## ScPt5Sb (P4/mmm, No. 123)
HSE06 results
cell volume (7 atoms): 120.1 Å³

## In5Al (Cmmm, No. 65)
r²SCAN results
unit cell volume: 297.5 Å³
number of atoms in the cell: 12

## Ag2TaNbO6 (R-3, No. 148)
PBEsol results
conventional cell volume (hexagonal axes, 30 atoms): 358.2 Å³

## Zr2ZnIn (Pmmm, No. 47)
HSE06 results
conventional cell volume: 80.90 Å³
number of atoms in the cell: 4
volume per atom: 20.23 Å³

## Mn2BrCl3 (P21, No. 4)
r2SCAN+U results
conventional cell volume: 286.2 Å³
number of atoms in the cell: 12

## VMnB (Cmcm, No. 63)
r²SCAN results
unit cell volume (12 atoms): 126.4 Å³
volume per atom: 10.53 Å³

## Hg2BeSTe2 (I-4m2, No. 119)
optPBE-vdW results
cell volume V (Z = 2): 347.1 Å³
volume per atom: 28.92 Å³

## PtSO4 (P42/m, No. 84)
r²SCAN results
volume of the unit cell (Z = 2): 164.9 Å³

## Fr2AgBiBr2Cl4 (I4/mmm, No. 139)
PBEsol results
conventional cell volume (20 atoms): 645.3 Å³

## Ag3CuNi2Sn2 (P-4m2)
SevenNet-0 (machine-learned potential) results
volume of the unit cell: 129.5 Å³
number of formula units Z: 1

## ScPdCu3Ni (R3m)
HSE06 results
unit cell volume (hexagonal axes, 18 atoms): 242.9 Å³

## ZrPdCuSn (F-43m, No. 216)
AM05 results
unit-cell volume: 269.7 Å³
number of formula units Z: 4